{"formula": "Ca4TeSIBr", "sg": "P2/m, #10", "xc": "hybrid DFT (HSE06)", "theoretical VBM–CBM gap [eV]": 0.00}
{"formula": "CaC4O4", "sg": "I41/amd", "case": "+0.8% uniaxial strain along [100]", "xc": "LAK", "theoretical VBM–CBM gap [eV]": 4.42}
{"formula": "Fe5Ti3As4", "sg": "Pm, #6", "xc": "hybrid DFT (HSE06)", "theoretical VBM–CBM gap [eV]": 0.00}
{"formula": "Ni8LaCaB2", "sg": "P6/mmm, #191", "xc": "DFT (r2SCAN)", "theoretical VBM–CBM gap [eV]": 0.00}